BiWNb₅Ta in Pmm2
functional: r2SCAN
bulk modulus B0: 187 GPa

TbNd₂Cs₃Te₆ in C2/m
functional: r²SCAN+rVV10
formation energy per atom: -1.68 eV atom⁻¹

Ca₃PoO₆ in R3̄
functional: derived from HSE06, and from the study of self-trapping (r²SCAN, with the carrier's self-interaction removed), with any spin-orbit correction
calculated Eg (incl. any SOC shift) − small electron polaron level depth: 1.69 eV

Ta3WTi2C6 in P-1, neutral C vacancy (next to 3 Ta and 3 Ti), 24-atom cell, from the pure elements
functional: r2SCAN
formation energy E_f: 1.02 eV

RaFeOsO6 in P312
functional: r²SCAN+U shifted to the HSE06 gap
calculated absorption onset energy minus bandgap: 0.01 eV
absorption threshold for vertical transitions at α = 10 μm⁻¹: 2.45 eV
589 nm absorption coefficient due to k-conserving transitions: 3.4 per μm
ideal solar conversion efficiency of a 0.5 micron thick PV cell without phonon-assisted absorption: 29.9 %

ordered GaSb₀.₂₅As₀.₇₅ in P4̄3m, (100) facet, top layer half a plane of SbAs, then 2 Ga
functional: r²SCAN+rVV10
surface energy σ: 0.99 J/m^2

K2CaCeTe4 in P2/m
functional: r²SCAN+rVV10
number of 3p electrons per potassium atom in filled states: 6.0
VBM-referenced center of mass of the occupied K 3p partial DOS: -13.41 eV
number of 5d electrons per cerium atom in filled states: 2.1
number of 4f electrons per cerium atom in filled states: 1.1
VBM-referenced center of mass of the occupied Ce 4f partial DOS: -0.58 eV
number of 5s electrons per tellurium atom in filled states: 1.8

Ag₃In₂As₃O₁₂ in C2/c
functional: r2SCAN
cell volume per atom: 13.4 Å³/atom

cubic perovskite MoBaO₃, +0.5% [001] uniaxial strain
functional: HSE06
cell volume per atom: 13.0 Å³/atom

Al₂Ga₂Zn₃ in P1̄
functional: r2SCAN
EFG Vzz (Ga): 5.25 ×10²¹ V/m²
ηQ(Ga): 0.66
size of the Ga NMR quadrupolar coupling CQ: 21.7 MHz
highest Ga NQR frequency: 11.6 MHz
EFG Vzz (Al): 1.12 ×10²¹ V/m²
ηQ(Al): 0.84

TaK₅O₅ in C2/c
functional: r2SCAN
distance to the convex hull: 0.0 meV per atom
cohesive energy per atom: 4.53 eV atom⁻¹
ρ: 3.72 g/cm^3
E_form (SOC): -2.133 eV atom⁻¹

AuCuF₄ in P1̄
functional: r2SCAN
45 component of the elastic stiffness tensor in Voigt notation: -6.2 GPa
46 component of the elastic stiffness tensor in Voigt notation: 0.9 GPa
56 component of the elastic stiffness tensor in Voigt notation: -0.2 GPa

VErO₄ in I4₁/amd
functional: r2SCAN
F_vib including zero-point energy at 50 K: 72 meV per atom
F_vib including zero-point energy at 100 K: 70 meV per atom
F_vib including zero-point energy at 200 K: 61 meV per atom
F_vib including zero-point energy at 298 K: 43 meV per atom
F_vib including zero-point energy at 600 K: -44 meV per atom
F_vib including zero-point energy at 1000 K: -214 meV per atom

C₆H₄Cl₃N in P2₁
functional: r²SCAN+rVV10 shifted to the HSE06 gap
absorption threshold for vertical transitions at α = 1 μm⁻¹: 4.25 eV
calculated absorption onset energy minus bandgap: 0.14 eV
absorption threshold for vertical transitions at α = 10 μm⁻¹: 4.45 eV
589 nm absorption coefficient due to k-conserving transitions: 0.00 per μm
ideal solar conversion efficiency of a 0.5 micron thick PV cell without phonon-assisted absorption: 0.0 %

Sr2TiIrO6 in C2/m, at 300 K
functional: r2SCAN
median phonon mean free path for heat conduction: 6.4 nm
median vg of heat-carrying phonons: 3.1 km/s
median τ of heat-carrying phonons: 2.6 ps

C₈H₁₂O₄ in P1̄
functional: HSE06
calculated direct band gap: 5.05 eV
calculated band-gap energy (incl. SOC): 5.00 eV